Q: What does SevenNet-l3i5 (machine-learned potential) give for GaSn in Imm2, orthorhombic (remark: doubtful: it relaxed to a cell whose proportions differ from the given one's by over 8%)?
A: The conventional cell volume is 284.7 Å³ and the number of atoms in the cell is 12.